Calculated properties

1. ScBiSe3 [No. 160], 300 K: r2SCAN+rVV10 phonon frequency at 50% of cumulative κ_lat (grain size 100 nm) 52 cm^-1, phonon frequency at 90% of cumulative κ_lat (grain size 100 nm) 101 cm^-1
2. UCr2O6 [No. 162], 600 K: r2SCAN+U phonon frequency at 50% of cumulative κ_lat (grain size 100 nm) 101 cm^-1, phonon frequency at 90% of cumulative κ_lat (grain size 100 nm) 308 cm^-1
3. spinel magnesium cobaltite, 600 K: r2SCAN+U phonon frequency at 50% of cumulative κ_lat (grain size 100 nm) 142 cm^-1, phonon frequency at 90% of cumulative κ_lat (grain size 100 nm) 332 cm^-1
4. BiMgO5As [No. 2], 300 K: r²SCAN phonon frequency at 50% of cumulative κ_lat (grain size 100 nm) 54 cm^-1, phonon frequency at 90% of cumulative κ_lat (grain size 100 nm) 237 cm^-1
5. FeCo2GeO6 [No. 146], 300 K: r2SCAN+U phonon frequency at 50% of cumulative κ_lat (grain size 100 nm) 115 cm^-1, phonon frequency at 90% of cumulative κ_lat (grain size 100 nm) 235 cm^-1
6. calcium titanium trioxide (CaTiO3) [No. 14], 300 K: r²SCAN phonon frequency at 50% of cumulative κ_lat (grain size 100 nm) 82 cm^-1, phonon frequency at 90% of cumulative κ_lat (grain size 100 nm) 283 cm^-1
7. PbB5O7F3 [No. 36], 300 K: r²SCAN phonon frequency at 90% of cumulative κ_lat (grain size 100 nm) 604 cm^-1
8. octalithium silicate (Li8SiO6) [No. 185], 300 K: r²SCAN phonon frequency at 50% of cumulative κ_lat (grain size 100 nm) 117 cm^-1, phonon frequency at 90% of cumulative κ_lat (grain size 100 nm) 230 cm^-1
9. MnZnCu2S4 [No. 121], 300 K: r²SCAN phonon frequency at 50% of cumulative κ_lat (grain size 100 nm) 55 cm^-1, phonon frequency at 90% of cumulative κ_lat (grain size 100 nm) 124 cm^-1
10. CuAsO4 [No. 12], 600 K: r2SCAN+rVV10 phonon frequency at 50% of cumulative κ_lat (grain size 100 nm) 150 cm^-1, phonon frequency at 90% of cumulative κ_lat (grain size 100 nm) 370 cm^-1
11. NiLa2Ba2Te2O12 [No. 148], 300 K: r2SCAN+U phonon frequency at 50% of cumulative κ_lat (grain size 100 nm) 55 cm^-1, phonon frequency at 90% of cumulative κ_lat (grain size 100 nm) 170 cm^-1
12. olivine-type Mn2SiS4, 600 K: r²SCAN phonon frequency at 50% of cumulative κ_lat (grain size 100 nm) 52 cm^-1, phonon frequency at 90% of cumulative κ_lat (grain size 100 nm) 149 cm^-1
13. Al2SrTe2Se2 [No. 66], 300 K: r2SCAN+rVV10 phonon frequency at 50% of cumulative κ_lat (grain size 100 nm) 45 cm^-1, phonon frequency at 90% of cumulative κ_lat (grain size 100 nm) 336 cm^-1
14. 3C-IrSrO3, 300 K: r²SCAN phonon frequency at 50% of cumulative κ_lat (grain size 100 nm) 72 cm^-1, phonon frequency at 90% of cumulative κ_lat (grain size 100 nm) 216 cm^-1
15. Ca3Rh(CN)3 [P63/m], at 300 K: r²SCAN phonon frequency at 50% of cumulative κ_lat (grain size 100 nm) 57 cm^-1, phonon frequency at 90% of cumulative κ_lat (grain size 100 nm) 179 cm^-1
16. AuAsO2 [No. 5], 600 K: r2SCAN+rVV10 phonon frequency at 50% of cumulative κ_lat (grain size 100 nm) 43 cm^-1, phonon frequency at 90% of cumulative κ_lat (grain size 100 nm) 269 cm^-1